Computed values

RuAgO4 (#2) by DFT (PBEsol) (remark: without LO-TO splitting) => highest Γ-point phonon frequency 809 cm-1
In3SbS6 (P21/m), holes by r²SCAN+SOC => S at carrier concentration 1e+18 cm⁻³ and T = 900 K 750 μV K⁻¹, S at carrier concentration 1e+19 cm⁻³ and T = 900 K 552 μV K⁻¹, S at carrier concentration 1e+20 cm⁻³ and T = 900 K 354 μV K⁻¹, S at carrier concentration 1e+21 cm⁻³ and T = 900 K 166 μV K⁻¹
FeNi3Si2P10 (#2) by r2SCAN meta-GGA => average volume per atom 14.7 Å3/atom
lead sesquioxide (Pb2O3) (#14) by RPBE => formation energy -0.81 eV per atom [measured: formation enthalpy -491.7 kJ/mol, or -1.019 eV/atom (298 K)]
KH3PO3F (P21/c), electrons by r²SCAN+SOC => maximum PF/τ at 300 K 12 ×10¹⁰ W/(m K² s), maximum PF/τ at 600 K 23 ×10¹⁰ W/(m K² s), maximum PF/τ at 900 K 29 ×10¹⁰ W/(m K² s)
Mg2Zn2S3Te (P3m1), on the lattice of Cd2Zn2S3Te by DFT (PBEsol) (remark: doubtful: the gap is so narrow that the bands may be crossed or inverted) => calculated E_g 0.02 eV
tetragonal Ruddlesden-Popper Sr3Hf2O7 by r2SCAN meta-GGA => B_0 146 GPa
Rb2SrThS4 (#10), Rb vacancy (V_Rb), site 1a at 0 0 0 by r²SCAN+rVV10 with HSE06 band edges (remark: further charges may be stable) => PL band width W(300 K) for electron capture by the 0 state 0.43 eV
Y3ScO6 (R-3), +1.5% uniaxial strain along [0001] by TPSSh => calculated E_g 5.59 eV
Ag2CdSiSe4 (#121) by r²SCAN+SOC (remark: The undoped crystal's own electrons and holes change the coefficient by 10 μV/K or more up to 10¹⁹ per cm³ at 900 K, and the second set's often at heavier doping and lower temperature too. Those values hang on the gap, and on giving electrons and holes the same relaxation time. r2SCAN usually makes a gap too narrow. HSE06 gives these bands a gap of 1.40 eV) => intrinsic S at T = 600 K (DOS scattering model) -644 μV K⁻¹, intrinsic S at T = 900 K (DOS scattering model) -413 μV K⁻¹
CoGaGe2 (#63) by r2SCAN meta-GGA => average Bader charge of Co -0.34 e, average Bader charge of Ga 0.41 e, average Bader charge of Ge -0.03 e
ScPd2Si2 (#139) by vdW-DF-C09 => mean density of states in a window of roughly ±0.2 eV centred on E_F 0.555 states/eV per atom
La3AsO6 (#36) by r2SCAN meta-GGA => Kurtz–Perry effective second-harmonic generation coefficient d_KP 2.96 pm/V, maximum SHG coefficient d for parallel pump and harmonic polarizations 7.28 pm/V, Miller's rule coefficient Δ 0.107 pm/V
monazite-type bismuth arsenate by r2SCAN meta-GGA => m*_DOS (electrons) 1.2 m_e, effective density of states at the conduction band edge at 300 K 3.3e+19 per cm³, energy difference between the first and second conduction bands 0.00 eV, hole mass 2.6 m_e, density of states effective mass of holes 3.7 m_e, effective density of states in the valence band at 300 K 1.8e+20 per cm³
TaMnPt2 (#123) by r2SCAN meta-GGA => small-sphere absorption in water over the 400–700 nm range 9.1 μm²/μm³, small-sphere absorption in water over the 700–1350 nm range 2.8 μm²/μm³
Ba4Ir6O19 (#197), wavelength: 633, thickness: 10 by r²SCAN, for the best-conducting or the mean polarisation (remark: above a zero of ε1 at 0.27 eV that is too damped to count) => energy ħω_pl of the lowest plasma resonance (highest-conductivity or mean polarisation) 2.10 eV
La2RhPd3Sb4 (#115) by r2SCAN meta-GGA => unscreened Drude ħω_p 3.66 eV, minimum principal-axis bare plasma energy ħω_p,min 2.82 eV, lowest plasmon energy 14.16 eV, solar absorptance of an opaque sample 45 %, T_lum (film thickness 10 nm) 31 %, hyperbolic bandwidth 0.00 eV
monolayer SnS2 on RuAl(110) by r²SCAN+rVV10 (remark: the sheet didn't stay whole) => unrelaxed W_sep 5.449 J/m2, interface distance d 1.81 Å, contact work function 4.852 eV, vacuum level shift on adding the 2D layer 0.946 eV
LiNbO3-type magnesium metastannate, H in an interstitial position (H_i) by HSE06 hybrid DFT => charge-state transition level (+/0) referenced to the VBM 4.10 eV, charge-state transition level (+/0) under the CBM 0.04 eV
Hf2ZrRh (P4/mmm), +0.8% uniaxial strain along [110] by r2SCAN meta-GGA => average volume per atom 19.8 Å3/atom
Ni2CuSn4 (#166) by PET-OMAD-S (machine-learned potential) => average volume per atom 18.4 Å3/atom
amorphous Ga0.83Zn0.09Sn0.08Ox by r²SCAN with HSE06's shift (remark: a learned potential made the glass) => real part of the refractive index at 633 nm 1.900
Sr3RuFe2O9 (#164) by GAM => calculated E_g 0.00 eV
Na3NiH5 (#63), (111) facet, terminated by Na over Na, from the bulk band edges by HSE06 hybrid DFT => VBM depth below vacuum 2.76 eV